* Rh3AgCu2Al2 (Pmmm), -0.8% [010] uniaxial strain: DFT (r2SCAN) d_max from Rh to its first coordination shell 2.626 angstrom, average transverse strain 0.237 %